First-principles data

monoclinic BaLaS$_{2}$ (space group C2/m, no. 12)
functional: PBEsol
volume of the conventional unit cell (Z = 2): 219.7 Å³

RuNi2Al3 (space group P-3m1)
functional: HSE03
volume of the conventional unit cell: 73.68 Å³
number of atoms in the cell: 6
volume per atom: 12.28 Å³

orthorhombic ordered AgGe$_{0.5}$Si$_{0.5}$Se$_{2}$ (space group Fmm2, no. 42)
functional: LDA
volume of the conventional unit cell: 742.3 Å³
number of atoms in the cell: 32

orthorhombic TaRh$_{6}$Au$_{2}$ (space group Immm, no. 71)
functional: SOGGA
volume of the conventional unit cell (Z = 2): 259.6 Å³

hexagonal Ta$_{2}$N (space group P$\bar{3}$1m, no. 162)
functional: r2SCAN+SOC
volume of the conventional unit cell: 119.4 Å³
number of formula units Z: 3

tetragonal Hg$_{2}$TeSe (space group P$\bar{4}$m2, no. 115)
functional: PBE
volume of the conventional unit cell: 135.4 Å³
number of formula units Z: 1
volume per atom: 33.85 Å³

HgTe (space group F-43m)
functional: r²SCAN
volume of the conventional unit cell: 284.1 Å³
number of atoms in the cell: 8
volume per atom: 35.51 Å³

CaIn2O4 (space group Fd-3m)
functional: PBEsol
volume of the conventional unit cell (56 atoms): 795.8 Å³